Simulation summary

At the r2SCAN+U shifted to the HSE06 gap level, MgTi2VO6 in R3 shows a refractive index at 589 nm (across c) of 2.22 and a refractive index at 589 nm (along c) of 2.81.
At the r²SCAN level, Ba3CrO6 in Cmc2_1 shows a mean on site force constant (Ba) of 110 N/m, a mean on site force constant (Cr) of 976 N/m and a mean on site force constant (O) of 196 N/m.
According to PBEsol, a Ti2GaO(20-21) slab in P6_3/mmc has a surface energy of 1.51 J/m2.
At the r2SCAN+rVV10 level, Be2ICl3 in Cm shows an energy above hull of 30 meV/atom, a cohesive energy of 3.61 eV/atom, a density of 2.68 g/cm³ and a formation energy with spin-orbit coupling of -1.408 eV/atom.
At the SevenNet-l3i5 (machine-learned potential) level, La2Ga2In2O in I4/mmm shows an elastic constant C44 of 11.53 GPa, a Poisson's ratio (Hill average) of 0.323, a longitudinal speed of sound in a polycrystal of 3.296 km/s, a transverse speed of sound in a polycrystal of 1.684 km/s and an elastic Debye temperature of 193.4 K.
According to r²SCAN, HgZnF4 in Cmc2_1 has a net magnetic moment of 0.00 μB/atom.
According to phonons at Γ and the response to a field (r2SCAN+rVV10), olivine-type Ca2SiSe4 has a static permittivity, as AMSET was given it of 8.2 and a polar phonon's effective energy of 31 meV.
At the r²SCAN level, SrZnAl3 in Cmcm shows a colour CIELAB (L*) of 80, a colour CIELAB (a*) of 3, a colour CIELAB (b*) of -3 and a colour CIELAB (C*) of 4.
According to r2SCAN+rVV10, LaPtPO in P6_3/mmc has a density of 8.44 g/cm³, an energy above competing phases of 186 meV/atom, a cohesive energy of 6.19 eV/atom and a states at Fermi level of 0.34 per eV per atom.
At the r²SCAN level, La8Co2S in C2/m shows a net magnetic moment of 0.00 μB/atom.
At the PBEsol+DMFT at 600 K with J = 0.6 eV and a fixed double counting, paramagnetic level, Co4Pd12S7 in I-43m (j: 0.6, double counting: fixed, bands: pbesol, kelvin: 600) shows a paramagnet's gap by DMFT of 0.0 eV, a mass enhancement by DMFT of 2.49, an electronic heat capacity coefficient γ by DMFT, per formula unit of 50.6 mJ/(mol K²), a paramagnet's largest lasting local moment along one axis by DMFT of 1.17 μB and a largest instantaneous local moment along one axis by DMFT of 1.69 μB.
At the r²SCAN level, CsPO2Cl2 in Pnma shows a nearest neighbours (P–O) of 1.48 Å, a nearest neighbours (P–Cl) of 2.07 Å and a nearest neighbours (Cs–O) of 3.10 Å.